Simulation summary

## Sr2Cu4SnSb3 [P-4m2]
r²SCAN results
Poisson's ratio (μ): 0.33
density: 6.81 g/cc
bulk modulus B: 66.8 GPa